Computed values

formula & space group & case & method & remark & result & measured \\
\hline
TlBaTiNbO6 & R3m & - & r2SCAN & - & low-frequency dielectric constant 36 & - \\
RbC4N5 & P21/c & - & r2SCAN & - & electron–LO-phonon coupling constant α$_e$ 14.2; valence-band Fröhlich constant 17.8; mean energy of the longitudinal polar phonons 17 meV & - \\
Cr1 Ir8 & I4/mmm, no. 139 & $\mathrm{Au_{Ir}}$ defect (next to 1 Cr and 11 Ir), 1 in 24 & r2SCAN+rVV10+SOC & doubtful: it includes the strain energy of another functional's geometry & substitution energy 1.2 eV & - \\
Br2 Ni5 O12 Te4 & C2/c, no. 15 & - & r2SCAN+U+rVV10 & - & Ni spin moment magnitude (with SOC) 1.68 μ_B & - \\
SrMg2ZnGe & I4mm & - & r2SCAN & - & V$_{zz}$ at the Sr nucleus 3.24 ×10²¹ V/m²; η of the EFG at Sr 0.00; absolute value of eQV_zz/h at the strontium nucleus 23.9 MHz; highest Sr NQR frequency 3.98 MHz; V$_{zz}$ at the Mg nucleus 0.78 ×10²¹ V/m²; η of the EFG at Mg 0.63 & - \\
Nb1 Pt1 Se3 Te1 & P3m1, no. 156 & - & r2SCAN+D3(BJ) & - & average DOS within approximately ±0.4 eV of the Fermi level 0.343 states/eV per atom & - \\
Ag4 Mg3 & R-3, no. 148 & - & r2SCAN & - & imaginary part of the interband dielectric function at 0.5 eV 38; imaginary part of the interband dielectric function at 0.75 eV 18; imaginary part of the interband dielectric function at 1 eV 7.0; imaginary part of the interband dielectric function at 1.25 eV 4.1; imaginary part of the interband dielectric function at 1.5 eV 4.2; imaginary part of the interband dielectric function at 2 eV 7.2 & - \\
C2 O1 Zr3 & C2/m, no. 12 & - & r2SCAN & - & average volume per atom 13 Å3/atom & - \\
La7 O30 Ta3 W4 & P-1, no. 2 & - & r2SCAN & - & C$_{24}$ -2.7 GPa; C$_{25}$ 4.7 GPa; C$_{26}$ 0.0 GPa; C$_{34}$ -3.8 GPa; C$_{35}$ -4.5 GPa; C$_{36}$ -2.8 GPa & - \\
Co5Ru4 & I4/mmm & - & PBEsol+DMFT & - & maximum dynamically screened moment of a d shell in the paramagnetic state 0.566 μ_B; largest instantaneous d-shell magnetic moment 1.610 μ_B; quasiparticle mass renormalization 1.785 & - \\
inverse spinel magnesium indium oxide & Imma, no. 74 & - & r2SCAN & - & phonon cut-off frequency ν$_{max}$ 669 cm⁻¹; average phonon frequency ⟨ω⟩ 344 cm⁻¹; Θ$_D$ from the first moment of the phonon DOS 660 K; widest gap in the phonon density of states 20 cm⁻¹; vibrational energy at 0 K 64.0 meV atom⁻¹; isochoric specific heat capacity (298 K) 0.428 kJ/(kg K) & - \\
KLaTh2Te4 & R-3m & (0001) surface & r2SCAN & - & surface formation energy 0.4 J/m2 & - \\
Ac1 Cu1 O6 Te1 & P312, no. 149 & - & HSE06 & - & theoretical electronic band gap 2.6 eV & - \\
Co1 Ni1 & P-3m1, no. 164 & - & PBEsol & - & average DOS within approximately ±0.2 eV of the Fermi level 0.995 states/eV per atom; mean carrier speed at the Fermi energy 3.048 10⁵ m/s; spin polarization near the Fermi level -68.11 %; max. atomic spin moment m$_s$ 1.607 μ_B & Co1 Ni1 (Fm-3m): ordered moment 1.8 μB (for Co, neutron diffraction) \\
Fm-3m Ni(111) on R-3m Ca2PI(0001) & - & - & r2SCAN+rVV10 with HSE06 band edges & this method failed a lab check: a barrier's change between two metals on one substrate & n-SBH 1.19 eV; p-SBH 1.14 eV & - \\
(101)-oriented Al3 Co2 Fe1 surface & P4/mmm, no. 123 & 5.4 Å film & PBEsol & - & total magnetic moment per atom 0.5 μ_B/atom & - \\
monoclinic bismuth titanate & - & $\mathrm{Ti_{i}}$ defect & r2SCAN with HSE06 band edges & further charges may be stable & E(3+/4+) - E$_{VBM}$ 2.90 eV; E$_{CBM}$ - E(3+/4+) 0.93 eV; E(2+/3+) - E$_{VBM}$ 2.93 eV; E$_{CBM}$ - E(2+/3+) 0.90 eV & - \\
Bi1 Cs2 S3 Se1 Y1 & Pm, no. 6 & - & PBEsol & - & transverse sound velocity v$_t$ of the polycrystalline aggregate 2.138 km s⁻¹; Debye temperature from elastic constants 228.6 K & - \\
As1 Co1 Sc1 & P2$_1$/m, no. 11 & - & r2SCAN & - & density of states at the Fermi level 0.43 per eV per atom & - \\
ZnS (zinc sulfide) & P3m1, no. 156 & - & PET-OMAD-S+D3(BJ) (machine-learned potential) & - & frequency of the lowest Γ-point optical mode (negative values denote imaginary frequencies) 32.88 cm⁻¹ & - \\
Co1 Ru7 W2 & P3m1, no. 156 & +6.75% shear strain between [1-100] and [0001] & HSE06 & - & theoretical electronic band gap 0.0 eV & - \\
Ag2 As1 Cs4 P1 & Amm2, no. 38 & +1.6% biaxial strain in the (100) plane & HSE06 & - & theoretical E$_g$ (direct) 1.673 eV; strain energy 1.648 meV atom⁻¹; average in-plane normal stress (+ tensile, − compressive) 0.446 GPa & - \\
Pnnm RuSb2(110) on P41212 TeO2(101) & - & - & r2SCAN+rVV10 with HSE06 band edges & - & hole barrier from RuSb$_2$ into TeO$_2$ 2.05 eV; electron barrier from TeO$_2$ into RuSb$_2$ -1.55 eV & - \\
Cl6 Ni1 Pt1 & R-3, no. 148 & - & BLYP & - & total magnetic moment per atom 0.2 μ_B/atom & - \\